Simulation summary

orthorhombic PtRh5Mn6 (Cmmm, No. 65) by r2SCAN => number of electrons in occupied 3d states per Mn atom 5.5, mean energy of the filled manganese 3d states measured from the Fermi level -2.78 eV, number of electrons in occupied 4d states per Rh atom 8.5, mean energy of the filled rhodium 4d states measured from the Fermi level -2.56 eV, number of electrons in occupied 5d states per Pt atom 9.1, mean energy of the filled platinum 5d states measured from the Fermi level -3.76 eV
SiNCl (Pca21) by r2SCAN+rVV10 => electron effective mass along the c axis 0.54 m₀, b-axis electron effective mass 0.80 m₀, conduction-band effective mass along a 1.4 m₀
CuAlSeS (Cc), electrons by r2SCAN + spin-orbit coupling => thermopower at 600 K for a doping level of 1e+18 cm⁻³ -389 uV/K, thermopower at 600 K for a doping level of 1e+19 cm⁻³ -206 uV/K, thermopower at 600 K for a doping level of 1e+20 cm⁻³ -114 uV/K
monoclinic Sb3Te2S2 (C2/m, No. 12) by r2SCAN+rVV10 => bare plasma frequency ω_pl 3.84 eV, root-mean-square Fermi velocity 8.21 ×10⁵ m/s, product of electrical resistivity ρ and carrier mean free path λ 29.8 ×10⁻¹⁶ Ω m², min. plasma freq. 1.51 eV, ω_p,max 5.47 eV, resistivity scaling figure of merit ρλ for the best axis 15.8 ×10⁻¹⁶ Ω m²
cubic InLiLaCa (P-43m, No. 215) by r2SCAN => calculated energy band gap 0.00 eV
Tl2BiCuCl6 (I4mm) by HSE06 => calculated direct band gap 2.81 eV, calculated E_g^SOC 1.54 eV, calculated minimum vertical band gap in the presence of SOC 2.11 eV
orthorhombic nickel monogermanide by PBEsol => λ_ep 0.205, conduction-electron mean free path at room temperature 13.68 nm
monoclinic Mn4Cu3S8 (Cm, No. 8) by r2SCAN => volume 17.7 Å³/atom
orthorhombic Ni3Pt3Co (Imm2, No. 44), (010)-oriented surface, 5.4 Å slab by PBEsol => density of electronic states g(E) within roughly 0.2 eV on either side of the Fermi level 1.417 states/eV per atom, spin polarization P close to the Fermi level -54.89 %, max. atomic spin moment m_s 2.014 Bohr magnetons
tetragonal Hf2ON2 (I4/mmm, No. 139) by r2SCAN => percent a-axis strain at 1% volumetric strain 0.38, percentage lattice strain Δc/c at 1% volume dilatation 0.24
rhombohedral CrNaCs2F6 (R-3m, No. 166) by HSE06 => calculated direct band gap 5.88 eV
monoclinic PbTlLiF4 (P21/m, No. 11) by r2SCAN => energy above hull (E_hull) 63 meV atom⁻¹, cohesive energy 3.90 eV per atom, density ρ 6.85 g/cm3, ΔH_f (incl. SOC) -2.397 eV per atom
Fe3Ge (Fm-3m), (311) surface by r2SCAN => surface energy per unit area 1.77 J/m2
tetragonal PdFr2H4 (P42/mnm, No. 136) by HSE06 => calculated energy band gap 4.25 eV
trigonal Zr3C2N (P-3m1, No. 164), (01-13)-oriented surface by r2SCAN => surface energy per unit area 2.00 J/m2
hexagonal InSc2N (P63/mmc, No. 194) by r2SCAN => Fermi-level DOS projected onto Sc 3d orbitals (per eV per Sc atom) 0.86, Fermi-level DOS projected onto In 5s orbitals (per eV per In atom) 0.042, Fermi-level DOS projected onto In 5p orbitals (per eV per In atom) 0.28, Fermi-level DOS projected onto N 2p orbitals (per eV per N atom) 0.029